Crystal & Symmetry & Case & Functional & Remark & Result \\
\hline
smithsonite (ZnCO$_{3}$) & - & Zn interstitial & r2SCAN with HSE06 band edges & further charges may be stable & emission width at 300 K (hole capture at charge +1) 0.81 eV \\
ZnSr$_{2}$S$_{3}$ & Pnma & S antisite on the Zn site & r2SCAN with HSE06 band edges & further charges may be stable & emission width at 300 K (electron capture at charge -1) 0.42 eV \\
MgMoO4·H2O & P-1 & interstitial H & r2SCAN with HSE06 band edges & - & emission width at 300 K (hole capture at charge 0) 0.86 eV \\
BaSi4O9 & P-6c2 & C on O's site, site 6k at 0.4 0.26 0.25 & r2SCAN with HSE06 band edges & further charges may be stable & emission width at 300 K (electron capture at charge 0) 0.78 eV \\
rhombohedral TiBaO$_{3}$ & R3m & Ni substituting for Ba & HSE06 hybrid DFT & - & emission width at 300 K (electron capture at charge +1) 0.81 eV \\
Y$_{3}$LuO$_{6}$ & C2 & Mg substituting for Lu, site 4c at 0.25 0.28 0.22 & r2SCAN with HSE06 band edges & - & emission width at 300 K (electron capture at charge 0) 0.62 eV \\
majindeite (Mo$_{3}$Mg$_{2}$O$_{8}$) & - & O interstitial & r2SCAN with HSE06 band edges & further charges may be stable & emission width at 300 K (hole capture at charge -1) 0.44 eV \\
NbGaSr$_{2}$O$_{6}$ & I4/m & Ga antisite on the Nb site & r2SCAN with HSE06 band edges & - & emission width at 300 K (electron capture at charge -1) 0.61 eV \\